Computed values

We ran DFT-r2SCAN on beta-NaFeO2-type magnesium silicon nitride and found that its Frohlich parameter (hole) is 1.9 and its Fröhlich coupling constant α_e is 0.87.
We ran DFT-r2SCAN on SnMg2GeP4 (I-4) and found that its Frohlich parameter (hole) is 0.34 and its Fröhlich coupling constant α_e is 0.33.
We ran DFT-r2SCAN on Al2Fe3Si3 (P-1) and found that its Frohlich parameter (hole) is 0.26 and its Fröhlich coupling constant α_e is 0.55.
When β-indium(II) selenide (P63/mmc) is calculated with DFT-r2SCAN, the Frohlich parameter (hole) is 0.59 and the Fröhlich coupling constant α_e is 0.28.
We ran DFT-r2SCAN on monoclinic dysprosium(III) oxide (C2/m) and found that its Frohlich parameter (hole) is 5.1 and its Fröhlich coupling constant α_e is 3.1.